DFT results

r²SCAN+rVV10 with HSE06 band edges run on HfI4 (C2/c), Sc on Hf's site (remark: further charges may be stable) finished: (0/-1) thermodynamic transition level above the valence band edge = 1.19 eV, (0/-1) thermodynamic transition level below the conduction band edge = 1.68 eV
DD-RSH-CAM run on Zn₂CdS₃ (Cc, #9), S(Cd) defect finished: (+2/+1) thermodynamic transition level above the valence band edge = 0.34 eV, (+2/+1) thermodynamic transition level below the conduction band edge = 3.13 eV, (+1/0) thermodynamic transition level above the valence band edge = 1.10 eV, (+1/0) thermodynamic transition level below the conduction band edge = 2.37 eV, (0/-1) thermodynamic transition level above the valence band edge = 2.35 eV, (0/-1) thermodynamic transition level below the conduction band edge = 1.11 eV
DFT-HSE06 run on SrSn₂Cl₆·5H₂O (C2/c, #15), O(Cl) defect, 8f (0.14, 0.17, 0.96) finished: (+1/-1) thermodynamic transition level above the valence band edge = 1.56 eV, (+1/-1) thermodynamic transition level below the conduction band edge = 3.26 eV
r²SCAN+rVV10 with HSE06 band edges run on scandium iodide (R-3, #148), Hᵢ defect finished: (+1/-1) thermodynamic transition level above the valence band edge = 1.58 eV, (+1/-1) thermodynamic transition level below the conduction band edge = 1.46 eV
r²SCAN+rVV10 with HSE06 band edges run on Ca6Sb2AsP (P21/c), Fe on Ca's site, site 4e at 0.37 0.05 0.25 finished: (+2/+1) thermodynamic transition level above the valence band edge = 0.06 eV, (+2/+1) thermodynamic transition level below the conduction band edge = 1.63 eV, (+1/0) thermodynamic transition level above the valence band edge = 0.72 eV, (+1/0) thermodynamic transition level below the conduction band edge = 0.97 eV, (0/-1) thermodynamic transition level above the valence band edge = 1.48 eV, (0/-1) thermodynamic transition level below the conduction band edge = 0.21 eV
r²SCAN with HSE06 band edges run on Mg2GeSe4 (Pnma), interstitial Ge (remark: further charges may be stable) finished: (+4/+2) thermodynamic transition level above the valence band edge = 0.22 eV, (+4/+2) thermodynamic transition level below the conduction band edge = 2.21 eV, (+2/0) thermodynamic transition level above the valence band edge = 1.55 eV, (+2/0) thermodynamic transition level below the conduction band edge = 0.88 eV, (0/-1) thermodynamic transition level above the valence band edge = 1.85 eV, (0/-1) thermodynamic transition level below the conduction band edge = 0.57 eV
DFT-HSE06 run on InGaZnO4 (P2/m), Ga on Zn's site next to W on In's site, an ordered alloy (remark: Ga_Zn–W_In(+4) may not be converged) finished: (+4/+3) thermodynamic transition level above the valence band edge = 1.91 eV, (+4/+3) thermodynamic transition level below the conduction band edge = 1.07 eV
DFT-HSE06 run on TaSnO₃ (C2, #5), S(O) defect, 4c (0.15, 0.63, 0.34) finished: (+2/+1) thermodynamic transition level above the valence band edge = 0.06 eV, (+2/+1) thermodynamic transition level below the conduction band edge = 0.00 eV, (+1/0) thermodynamic transition level above the valence band edge = 0.06 eV, (+1/0) thermodynamic transition level below the conduction band edge = 0.00 eV